First-principles data

Ca2Pt3AlSi4 (P-4m2) / r²SCAN / mean Bader basin volume (Ca) 12.9 Å³ / mean Bader basin volume (Pt) 26.2 Å³ / mean Bader basin volume (Al) 7.6 Å³ / mean Bader basin volume (Si) 15.7 Å³
tetragonal Sn2Pd9Hf (P4/mmm) / r²SCAN / calculated band gap with spin-orbit coupling 0.00 eV
orthorhombic WTi (Amm2) / PBEsol+SOC / superconducting gap 0.51 meV / gap spread 29 % / London penetration depth 60 nm / coherence length 78 nm / Sommerfeld coefficient with phonon enhancement 8.7 mJ/(K² mol of formula units) / states of both spins at Fermi level 1.15 per eV per atom
monoclinic VO3 (C2/m), (001) surface, top layer a half layer of O, then a half layer of O and 2 O / r2SCAN+rVV10 / outer atoms move out from slab middle (O) 0.11 Å
triclinic Ir7Ba2O18 (P-1) / r²SCAN / bulk modulus 146 GPa
CaAu3Ga (Pa-3) / r²SCAN / states at the Fermi level 0.32 per eV per atom
EuBi2O4Br (P4/mmm) / r²SCAN / bulk modulus 71 GPa
monoclinic Re2Pm5O12 (C2/m) / r²SCAN / net moment without 4f moments 0.00 μB per formula unit
SrMo2(PO4)3 (P-1) / r2SCAN+U / magnetic moment 0.00 μB/atom
InAl2F9 (P321) / HSE06 / calculated band gap 7.86 eV
triclinic C13H15CdI2N5 (P-1) / r2SCAN+rVV10 / volume 11.8 Å³/atom
orthorhombic IrMnTi (Imma), fixed ZrMnIr cell / GGA-PBEsol / calculated band gap 0.00 eV
hexagonal Ga2Ni3Sc (P6/mmm) / r²SCAN / unscreened plasma energy of free electrons 5.16 eV / least unscreened plasma energy over polarisations 3.49 eV / lowest plasmon 8.39 eV / plasmonic quality −ε1/ε2 at 633 nm 0.26 / sunlight absorbed by an opaque piece 40 % / daylight through a 10 nm film 34 %
monoclinic TaMgLaSrO6 (Pc), missing Mg atom / HSE06 / transition level above valence band (+4/+3) 0.58 eV / transition level below conduction band (+4/+3) 5.22 eV / transition level above valence band (+3/+2) 0.94 eV / transition level below conduction band (+3/+2) 4.86 eV / transition level above valence band (+2/-2) 1.28 eV / transition level below conduction band (+2/-2) 4.52 eV
CdGa2O4 (P-42m) / r2SCAN+D4 (remark: without LO-TO splitting) / highest zone-center phonon 690 cm-1
tetragonal Ga3Mg8Ag4TlSe16 (P-4m2) / HSEsol / magnetic moment 0.00 μB/atom
monoclinic PuCr2Na2S6 (C2/m) / r²SCAN / electron density of states mass 4.0 m_e / effective density of conduction states at 300 K 2e+20 per cm³ / distance to the next conduction band of its spin 0.34 eV / distance to the conduction bottom of the other spin 1.25 eV / hole mass 4.3 m_e / hole density of states mass 6.5 m_e
tetragonal Y5PTe4 (I4/mmm) / r2SCAN+rVV10 / mean Bader charge (Y) 1.64 e / mean Bader charge (P) -2.11 e / mean Bader charge (Te) -1.53 e
orthorhombic Ga3RbO5 (Pna21) / r²SCAN / formation energy -2.02 eV/atom
CrCo2Ni2 (C2/m) / LDA (remark: doubtful: it includes the strain energy of another functional's geometry) / energy of mixing from CrCo4 and CrNi4 in the I4/m structure 35.06 meV/atom
AlxGa1−xN (x = 0.4375)–AlxGa1−xN (x = 0.1875) heterointerface, coherently strained to (0001)-oriented GaN / HSE06+SOC (remark: this method failed a lab check: barrier for holes) / hole barrier from the first layer into the second -0.142 eV
GeSi5N8 (F-43m), -0.8% uniaxial strain along [111] / GGA-PBEsol (remark: without LO-TO splitting) / highest zone-center phonon 969 cm-1
rhombohedral VCrO3 (R3c) / HSE06 / calculated band gap 3.03 eV
cubic Zn3Ni12Hf (Im-3m), wavelength: 633, thickness: 10 / PBEsol, from the optical spectrum / plasma energy of the free electrons 3.78 eV